Calculated properties

| crystal | symmetry | method | highest polar LO phonon frequency [cm⁻¹] |
|---|---|---|---|
| BaZnCr2O8 | R-3 | r2SCAN | 988 |
| KNiIO6 | P312 | r2SCAN | 721 |
| Ag3IrF7 | Cm | PBEsol+U | 581 |
| CaCuSF | P4/nmm | r2SCAN | 453 |
| MnV(P2O7)2 | P1 | r2SCAN+U and HSE06 | 1283 |
| AgAuF4 | Fddd | r2SCAN | 590 |
| BaSrLaBiO6 | P-1 | r2SCAN | 617 |
| Ba4Ti11O26 | P1 | r2SCAN | 920 |
| Ca3Ge2P4 | P21/c | r2SCAN | 395 |
| AgCoF3 | R-3c | r2SCAN+U and HSE06 | 501 |
| Tl2SiS3 | P-1 | r2SCAN and r2SCAN+rVV10 | 590 |
| Mg2FeNbO6 | R3 | r2SCAN+U and HSE06 | 801 |
| MnCrV4O12 | P1 | PBEsol+U | 968 |
| SnGeVO6 | P42nm | r2SCAN+U and HSE06 | 811 |
| La2ZnTi2O8 | P-4m2 | r2SCAN | 844 |
| TlAgV2O6 | C2/c | r2SCAN | 961 |